Computed values

[PBEsol+DMFT] PrNi5 in P6/mmm: Sommerfeld coefficient γ = 34.218 mJ/(mol K²) [measured: Sommerfeld coefficient = 40.02 mJ/(mol K²) (hexagonal)]
[PBEsol+DMFT] MoAl in Pmma: Sommerfeld coefficient γ = 2.920 mJ/(mol K²)
[PBEsol+DMFT] Co4Ni3Cu in P2/m: Sommerfeld coefficient γ = 141.28 mJ/(mol K²)
[PBEsol+DMFT] NiCu2Sn4 in C2/m: Sommerfeld coefficient γ = 6.251 mJ/(mol K²)
[PBEsol+DMFT] CoCu2 in P-3m1, -3% biaxial strain parallel to (0001): Sommerfeld coefficient γ = 20.475 mJ/(mol K²)
[PBEsol+DMFT] Pd4Ag3 in I4/mmm: Sommerfeld coefficient γ = 8.232 mJ/(mol K²)
[PBEsol+DMFT] Ta2CrMo2Fe in C2/m: Sommerfeld coefficient γ = 32.370 mJ/(mol K²)
[PBEsol+DMFT] Mg2NiN2 in Fmmm: Sommerfeld coefficient γ = 13.425 mJ/(mol K²)